First-principles data

1. tetragonal V2SiO6 [P42/mnm]: r2SCAN+U unit cell volume (Z = 2) 163.4 Å³
2. orthorhombic Nb3B4 [Immm]: r2SCAN meta-GGA unit cell volume 146.4 Å³, number of formula units Z 2
3. LuOBr [P4/nmm]: DFT (PBE) cell volume (Z = 2) 136.0 Å³
4. monoclinic Rb2LiIrI5Br [Cm]: PET-OMAD-S (machine-learned potential) volume of the unit cell 736.7 Å³, number of formula units Z 2
5. rhombohedral GdAuAl4Ge2 [R-3m]: HSE06 hybrid DFT conventional cell volume (hexagonal axes) 479.1 Å³, number of atoms in the cell 24, volume per atom 19.96 Å³
6. BNH5Cl [Cmc21]: HSE06+D3 unit cell volume (32 atoms) 320.6 Å³, volume per atom 10.02 Å³
7. B82-Zr2Al [P63/mmc]: HSE06 hybrid DFT cell volume V 122.9 Å³, number of atoms in the cell 6
8. tetragonal Zr6CN5 [P4/mmm]: DFT (PBEsol) volume of the conventional unit cell 143.4 Å³, number of formula units Z 1
9. Sb2Cl3Br3 [Pm]: DFT-LDA volume of the unit cell (16 atoms) 475.0 Å³
10. orthorhombic MnPoO3 [Pnma]: r2SCAN+U cell volume V 262.4 Å³, number of formula units Z 4
11. cubic NbIrNiAl [F-43m]: r2SCAN meta-GGA conventional cell volume (Z = 4) 229.1 Å³, volume per atom 14.32 Å³
12. triclinic C6H2B2Cl2Se4 [P-1]: r2SCAN+D3(BJ) volume of the unit cell (16 atoms) 305.7 Å³, volume per atom 19.11 Å³
13. monoclinic Li2HgSiS3Te [Cm]: MACE-MPA-0 (machine-learned potential) unit cell volume 376.6 Å³, number of formula units Z 2
14. NbO2 [I41/amd]: r2SCAN meta-GGA unit-cell volume (12 atoms) 141.8 Å³
15. WTiMo2Se8 [Pmm2]: optB88-vdW cell volume (Z = 1) 260.0 Å³, volume per atom 21.67 Å³
16. monoclinic AgSnF8 [C2/m]: DFT (PBE) volume of the conventional unit cell 326.8 Å³, number of formula units Z 2